Simulation summary

We ran r2SCAN on Sc2HfRh5B2 in P4/mbm and found that its DOS at the Fermi level is 0.19 per eV per atom.
When a (100) slab of tetragonal BaMgBiH in P4/nmm (9.4 Å slab) is calculated with HSE06, the surface ionization potential is 3.56 eV.